We ran r²SCAN on ilmenite CdSnO3 in R-3 and found that its unit-cell volume (hexagonal axes) is 390.3 Å³ and its number of formula units Z is 6.